Formula	Space group	Theory	Remark	Magnetic moment [μB/formula unit]
Co2TbGe2	I4/mmm	GGA-PBE	4f moments left out	0.00
CoLi2Ge3	P63/mmc	r²SCAN	-	0.00
TaZnN2	Pmma	r²SCAN	-	0.00
PdLa2S5	Pbam	r2SCAN+rVV10	-	0.00
InY4Te3	Cmmm	r2SCAN+rVV10	-	0.00
SnAg2Cs2S4	P42/mcm	r²SCAN	-	0.00
TiCaF5	C2/c	HSE06	-	1.00
GaMnTlF6	P312	r2SCAN+U	-	5.00
MnZr2Sc	I4/mmm	r²SCAN	-	0.00
Ba3Pt2Zn2As4	P-3m1	r2SCAN+rVV10	-	0.00
Cr2WSe5	C2/m	r2SCAN+rVV10	the magnetic order is undecided	5.9
CoOF	P41212	HSEsol	not the ground state	2.00
In3AuTe5	R3	r2SCAN+rVV10	-	0.00
MgSrBaTeO6	F-43m	r²SCAN	-	0.00
V2HfNb3GeSi2	Amm2	optPBE-vdW	another spin order may be lower	1.74
Cs3PCl7	P4/mbm	r2SCAN+rVV10	-	0.00
Hf4Zr2Ta6O27	Amm2	HSE06	-	0.00
Bi4O5S	P21	r2SCAN+rVV10	-	0.00
FeI2	P-3m1	LDA	-	0.00
AuNi3Fe2	P4/mmm	LDA	another spin order may be lower	6.98
Np2Ni3Si5	Ibam	r²SCAN	-	0.00
CrRh3	Pm-3m	WC	other calculations of this phase find no net moment	1.22
NbBeRbO4	P63	r²SCAN	-	0.00
clinopyroxene CoSrGe2O6	-	HSE06	other calculations of this phase find no net moment	3.0
MgB2H8	P-3m1	vdW-DF-cx	-	0.00
Pd4Ni4PtFeMn2	P1	r²SCAN	another spin order may be lower	15.33
NiPtCoMn	Pmmm	vdW-DF2	another spin order may be lower	4.86
WV2Ta3Si	Cmm2	r²SCAN	-	0.00
Hf2ZnO5	Pnma	r²SCAN	-	0.00
YBiB2O6	Pmn21	r²SCAN	-	0.00